Computed values

1. Ca7Bi3O2 (I4/mmm): MACE-MPA-0 (machine-learned potential) cell volume 628.6 Å³, number of atoms in the cell 24
2. KCuH2O2 (C2): DFT-PBEsol cell volume (12 atoms) 165.1 Å³
3. Ga3In2As4Sb (Imm2): DFT-HSE06 cell volume 525.4 Å³, number of atoms in the cell 20
4. LiKSO4 (I-4): r2SCAN+D3(BJ) cell volume 216.3 Å³, number of formula units Z 2, volume per atom 15.45 Å³